Computed values

cubic potassium sodium hexafluorosilicate (KNaSiF6) (No. 216) / an estimate of Eu²⁺'s light (r2SCAN+U ΔSCF and a learned potential's force constants, scaled to measurement) / estimated energy of Eu²⁺'s 5d-4f emission: 3.16 eV
BaCaSiO4 (Pnma) / an estimate of Eu²⁺'s light (r2SCAN+U ΔSCF and a learned potential's force constants, scaled to measurement) / estimated energy of Eu²⁺'s 5d-4f emission: 2.62 eV
SrAlSiN3 (Cc) / an estimate of Eu²⁺'s light (r2SCAN+U ΔSCF and a learned potential's force constants, scaled to measurement) / estimated energy of Eu²⁺'s 5d-4f emission: 2.16 eV